With DFT-HSE06, we obtain for a Sc vacancy defect in Ga7N8Sc (space group Cm) a luminescence band width at 300 K for capture of a hole by the defect with charge -1 of 0.42 eV.